{"compound": "Si–Ti–Nb–O glass (12.4 at.% Si, 9.8 at.% Ti, 9.5 at.% Nb and 68.3 at.% O)", "method": "r2SCAN+rVV10", "remark": "a learned potential made the glass; this method failed its lab check; its conductivities tend to be low", "Allen-Feldman thermal conductivity at 300 K [W m⁻¹ K⁻¹]": 0.824, "thermal diffusivity at 300 K [mm²/s]": 0.419}
{"compound": "amorphous Si54Mg26Ti20 oxide", "method": "r2SCAN+rVV10", "remark": "a learned potential made the glass; this method failed its lab check; its conductivities tend to be low", "Allen-Feldman thermal conductivity at 300 K [W m⁻¹ K⁻¹]": 1.01, "thermal diffusivity at 300 K [mm²/s]": 0.474}
{"compound": "SiN0.37 glass (mass density 2.443 g cm⁻³)", "method": "r2SCAN+rVV10", "remark": "a learned potential made the glass; this method failed its lab check; its conductivities tend to be low", "Allen-Feldman thermal conductivity at 300 K [W m⁻¹ K⁻¹]": 0.808, "thermal diffusivity at 300 K [mm²/s]": 0.459}
{"compound": "Hf–Al–La–O glass (25.8 at.% Hf, 6.3 at.% Al, 2.8 at.% La and 65.2 at.% O)", "method": "r2SCAN+rVV10", "remark": "a learned potential made the glass; this method failed its lab check; its conductivities tend to be low", "Allen-Feldman thermal conductivity at 300 K [W m⁻¹ K⁻¹]": 0.821, "thermal diffusivity at 300 K [mm²/s]": 0.327}
{"compound": "Zn–Ge–Ga–O glass (19.9 at.% Zn, 12.4 at.% Ge, 9.1 at.% Ga and 58.5 at.% O)", "method": "r2SCAN+rVV10", "remark": "a learned potential made the glass; this method failed its lab check; its conductivities tend to be low", "Allen-Feldman thermal conductivity at 300 K [W m⁻¹ K⁻¹]": 0.720, "thermal diffusivity at 300 K [mm²/s]": 0.289}
{"compound": "GaGeTe glass (atomic ratio Ga:Ge:Te = 26:12:62)", "method": "r2SCAN+rVV10", "remark": "a learned potential made the glass; this method failed its lab check; its conductivities tend to be low", "Allen-Feldman thermal conductivity at 300 K [W m⁻¹ K⁻¹]": 0.143, "thermal diffusivity at 300 K [mm²/s]": 0.118}
{"compound": "amorphous Ti48Lu40Zr12 oxide", "method": "r2SCAN+rVV10", "remark": "a learned potential made the glass; this method failed its lab check; its conductivities tend to be low", "Allen-Feldman thermal conductivity at 300 K [W m⁻¹ K⁻¹]": 0.856, "thermal diffusivity at 300 K [mm²/s]": 0.335}
{"compound": "Ge–Nb–Bi–O glass (24.5 at.% Ge, 5.9 at.% Nb, 2.3 at.% Bi and 67.3 at.% O)", "method": "r2SCAN+rVV10", "remark": "a learned potential made the glass; the cells have voids; this method failed its lab check; its conductivities tend to be low", "Allen-Feldman thermal conductivity at 300 K [W m⁻¹ K⁻¹]": 0.521, "thermal diffusivity at 300 K [mm²/s]": 0.283}
{"compound": "Al–Ca–O glass (22.6 at.% Al, 21.7 at.% Ca and 55.7 at.% O)", "method": "r2SCAN+rVV10", "remark": "a learned potential made the glass; this method failed its lab check; its conductivities tend to be low", "Allen-Feldman thermal conductivity at 300 K [W m⁻¹ K⁻¹]": 1.05, "thermal diffusivity at 300 K [mm²/s]": 0.472}
{"compound": "Zn–In–Ga–O glass (20.3 at.% Zn, 15.4 at.% In, 8.4 at.% Ga and 55.9 at.% O)", "method": "r2SCAN+rVV10", "remark": "a learned potential made the glass; this method failed its lab check; its conductivities tend to be low", "Allen-Feldman thermal conductivity at 300 K [W m⁻¹ K⁻¹]": 0.769, "thermal diffusivity at 300 K [mm²/s]": 0.294}
{"compound": "Sn–Ga–Zn–O glass (16.1 at.% Sn, 14.6 at.% Ga, 7.7 at.% Zn and 61.7 at.% O)", "method": "r2SCAN+rVV10", "remark": "a learned potential made the glass; this method failed its lab check; its conductivities tend to be low", "Allen-Feldman thermal conductivity at 300 K [W m⁻¹ K⁻¹]": 0.835, "thermal diffusivity at 300 K [mm²/s]": 0.326}
{"compound": "amorphous Zr68Al32 oxide", "method": "r2SCAN+rVV10", "remark": "a learned potential made the glass; this method failed its lab check; its conductivities tend to be low", "Allen-Feldman thermal conductivity at 300 K [W m⁻¹ K⁻¹]": 1.06, "thermal diffusivity at 300 K [mm²/s]": 0.422}